DFT results

SrAgIn [Pnma] by r2SCAN -> mean Bader charge (Sr) 1.34 e, mean Bader charge (Ag) -0.94 e, mean Bader charge (In) -0.41 e
HfAuZn [P-6m2] by r2SCAN -> mean Bader charge (Hf) 1.53 e, mean Bader charge (Au) -1.37 e, mean Bader charge (Zn) -0.16 e